Computed values

Calculations on Ti16CrAl15 (P4/mmm, No. 123) (double counting: fixed, bands: pbesol, kelvin: 600) with PBEsol+DMFT at 600 K with a fixed double counting yield a spectral weight on magnetic ions normalised to the total at the poorer edge of the DMFT energy gap, assigned 0 if there is no gap or a broad band sets it of 0.00 %.

Calculations on the neutral Ag self-interstitial (Ag_{i}) in SrAg6Zn6 (C2/m, No. 12) (26-atom cell, from the pure elements) with DFT-PBEsol yield a defect formation energy of 1.85 eV.

Calculations on Hf2ZrFe2Pd2As4 (Pm, No. 6) with DFT (r2SCAN) yield a magnetisation μ0M of 0.25 T and a spin polarization at the Fermi level of -47 %.

With SevenNet-0 (machine-learned potential), we obtain for NaIn3Sb2Te2 (P-4m2, No. 115) a bulk elastic modulus of 27 GPa.

With DFT (r2SCAN), we obtain for LaPdIn2 (Cmcm, No. 63) a percent change in lattice parameter a per 1% change in volume of 0.14, a percentage b-axis strain at 1% volumetric strain of 0.47 and a percent change in lattice parameter c per 1% change in volume of 0.40.

With DFT (r2SCAN), we obtain for CaCoGe3 (I4mm) a real permittivity ε′ at 633 nm of 0.37 and an ε″(633 nm) of 21.

With r2SCAN+rVV10 and r2SCAN, we obtain for C3H9Cl3GaOP (Cc, No. 9) a strongest IR peak position of 1090 1/cm, an integrated molar absorption coefficient of the strongest IR band of 962 km/mol, a total infrared absorption intensity of 2486 km/mol and a highest polar LO phonon frequency of 3143 1/cm.

Calculations on Ti2Au6Zn (C2/m, No. 12) with DFT (r2SCAN) yield a 3d-projected local density of states at the Fermi level per eV per titanium atom of 1.17, a 5d-projected local density of states at the Fermi level per eV per gold atom of 0.060 and a 3d-projected local density of states at the Fermi level per eV per zinc atom of 0.006.